Calculated properties

As1 Au1 Br6 Cs2 (No. 225) was studied in PBE, where its unit cell volume (40 atoms) equals 1356 Å³ and its volume per atom equals 33.90 Å³. Mg4NiIn8Sn3As16 (I-4m2) was studied in r2SCAN+rVV10, where its unit cell volume (Z = 2) equals 1729 Å³. Within r2SCAN, ordered PdIn1.5Ga0.5 (No. 224) is found to have a cell volume V (12 atoms) of 250.3 Å³ and a volume per atom of 20.86 Å³. Within r2SCAN, Ir1 Mg1 Ta1 Zn1 (No. 216) is found to have a unit cell volume (16 atoms) of 248.3 Å³. Hf2MnFeIr2Al2 (P-4m2) was studied in PBEsol, where its unit cell volume (8 atoms) equals 115.2 Å³ and its volume per atom equals 14.40 Å³. B4 C4 Ca1 Pb1 (No. 97) was studied in SevenNet-0 (machine-learned potential), where its unit cell volume equals 231.9 Å³, its number of atoms in the cell equals 20 and its volume per atom equals 11.60 Å³. Within GFN1-xTB (tight binding), C3 Ge2 Si3 (No. 35) is found to have a unit-cell volume (16 atoms) of 228.1 Å³. N1 V2 Zn1 (No. 194) was studied in PBEsol, where its unit-cell volume equals 90.72 Å³ and its number of atoms in the cell equals 8. K1 O6 Sc1 Sn2 (No. 38) was studied in PBEsol, where its conventional cell volume (20 atoms) equals 264.2 Å³ and its volume per atom equals 13.21 Å³. Within GFN1-xTB (tight binding), B4N3As (Pmm2) (remark: doubtful: it relaxed to a cell whose proportions differ from the given one's by over 8%) is found to have a volume of the unit cell (8 atoms) of 81.81 Å³. Ag2 Ba1 Ge1 S4 (No. 121) was studied in r2SCAN+rVV10, where its volume of the unit cell (16 atoms) equals 371.5 Å³ and its volume per atom equals 23.22 Å³. Within r2SCAN, LaRh2Ga5 (Immm) is found to have a cell volume of 291.2 Å³ and a number of atoms in the cell of 16. Within HISS, Ni1 Si1 Sr1 (No. 129) is found to have a cell volume V (6 atoms) of 143.8 Å³. Al1 Ir6 Nb2 Si3 (No. 107) was studied in r2SCAN, where its volume of the unit cell equals 336.2 Å³ and its number of atoms in the cell equals 24. Bi1 Sb3 Te6 (No. 8) was studied in MACE-MPA-0+D3(BJ) (machine-learned potential), where its unit cell volume equals 643.7 Å³ and its number of formula units Z equals 2. Within PBEsol, B-type Sc2O3 (C2/m) is found to have a volume of the unit cell (30 atoms) of 327.1 Å³ and a volume per atom of 10.90 Å³.